Simulation summary

[r2SCAN] orthorhombic ScGeSi [Cmcm, orthorhombic]: bulk modulus B_0 = 90 GPa
[r2SCAN shifted to the HSE06 gap] CaY2RhO6 [P21/c]: n_∞ = 2.36, clamped-ion dielectric permittivity ε(∞) = 5.59, refractive index n (λ = 589 nm) = 1.70, birefringence in the long-wavelength limit = 0.255, 589 nm birefringence = 0.626, direct absorption edge (α = 1 μm⁻¹) = 1.71 eV
[r2SCAN+rVV10] P6/mmm NdGa2(0001) on F-43m GaSb(111)B, fit 4 (remark: this method failed a lab check: work of separation): work of separation W_sep = 2.54 J/m2
[HSE06] rhombohedral BiCsF6 [R-3, rhombohedral], F_i defect: (+/0) donor level above the valence band = 1.25 eV, (+/0) donor level below the conduction band = 4.15 eV, (0/-) acceptor level above the valence band = 3.18 eV, (0/-) acceptor level below the conduction band = 2.22 eV
[r2SCAN+U] MnTi2O5 [C2/c]: elastic tensor component C44 = 71.1 GPa, elastic tensor component C55 = 75.8 GPa, elastic tensor component C66 = 72.7 GPa, elastic tensor component C15 = 4.9 GPa, elastic tensor component C25 = 16.0 GPa, elastic tensor component C35 = -13.3 GPa
[r2SCAN] HfTi2N2 [Immm]: bulk resistivity at room temperature = 22.4 uOhm cm
[r2SCAN+rVV10] (01-12)-oriented trigonal InDy3Se2 surface [P-3m1, trigonal]: WF = 3.32 eV
[r2SCAN] orthorhombic In9Au4Ca11 [Cmmm, orthorhombic]: ρλ along the worst axis = 54.4 ×10⁻¹⁶ Ω m²
[LDA] monoclinic AgZn2CoMg2 [C2/m, monoclinic]: average DOS within approximately ±0.2 eV of the Fermi level = 0.440 states/eV per atom
[mBEEF] MoCo2Al3 [P4/mmm]: average DOS within approximately ±0.2 eV of the Fermi level = 0.557 states/eV per atom
[r2SCAN] rhombohedral ThY3Li4S8 [R-3m, rhombohedral]: volume = 20.6 Å³/atom
[r2SCAN+rVV10] rhombohedral NaRb3Cs4H8 [R-3m, rhombohedral]: theoretical band gap = 2.27 eV
[PBEsol] monoclinic Ca2Sr2BaO5 [C2/m, monoclinic]: frequency of the lowest Γ-point optical mode (negative values denote imaginary frequencies) = 70.93 cm⁻¹, average ε_∞ = 4.004, isotropically averaged refractive index n(λ → ∞) = 2.001
[r2SCAN] WC-type NbN: average DOS within approximately ±0.4 eV of the Fermi level = 0.122 states/eV per atom
[PBEsol] rhombohedral ZnSr3N [R-3m, rhombohedral], Ni_Zn defect, 1/7 substitution: average DOS within approximately ±0.4 eV of the Fermi level = 0.728 states/eV per atom
[r2SCAN] Sc8P3NS3 [R-3m]: C_abs/V of a small sphere in water (400–700 nm) = 16 μm²/μm³, C_abs/V of a small sphere in water (700–1350 nm) = 14 μm²/μm³
[r2SCAN] Sc4IrBi2 [I4/mcm]: zz component of the Sc electric-field-gradient tensor in its principal axis system = -1.25 ×10²¹ V/m², EFG asymmetry parameter η at the Sc site = 0.06, Sc quadrupolar coupling magnitude = 6.63 MHz, highest-frequency Sc NQR line = 1.42 MHz, zz component of the Bi electric-field-gradient tensor in its principal axis system = 26.1 ×10²¹ V/m²
[r2SCAN] tetragonal AuCoY2 [P4/mmm, tetragonal]: formation energy = -0.53 eV atom⁻¹
[PET-OMat-S (machine-learned potential)] tetragonal Sn3RuSr [I4mm, tetragonal] (remark: doubtful: the cell is unstable against strain in DFT): stiffness matrix element C44 = 14.72 GPa, Poisson's ratio (Hill) = 0.367, isotropic aggregate V_P = 3.488 km s⁻¹, transverse elastic wave velocity in the polycrystal = 1.597 km s⁻¹, Debye temperature derived from elastic moduli = 179.3 K
[r2SCAN+rVV10] monoclinic B3N3H2 [P2_1/m, monoclinic]: volume = 8.6 Å³/atom
[HSE06 + spin-orbit coupling] AgPb2Br5 [C2/c], holes: highest power factor normalised by the relaxation time at 300 K = 7.0 ×10¹⁰ W/(m K² s), highest power factor normalised by the relaxation time at 600 K = 13 ×10¹⁰ W/(m K² s), highest power factor normalised by the relaxation time at 900 K = 18 ×10¹⁰ W/(m K² s)
[r2SCAN] tetragonal GaRhHfSc [P4mm, tetragonal]: imaginary part of the interband dielectric function at 0.5 eV = 34, imaginary part of the interband dielectric function at 0.75 eV = 31, imaginary part of the interband dielectric function at 1 eV = 28, imaginary part of the interband dielectric function at 1.25 eV = 30, imaginary part of the interband dielectric function at 1.5 eV = 29, imaginary part of the interband dielectric function at 2 eV = 18
[PBEsol] orthorhombic VTi3O8 [C222, orthorhombic], (100) biaxial strain, ε = -2.25%: volume = 10.9 Å³/atom
[r2SCAN+rVV10] monoclinic MnBi4Te7 [C2/m, monoclinic]: elastic tensor component C11 = 51.8 GPa, elastic tensor component C12 = 26.0 GPa, elastic tensor component C13 = 18.6 GPa, elastic tensor component C22 = 66.8 GPa, elastic tensor component C23 = 16.0 GPa, elastic tensor component C33 = 53.2 GPa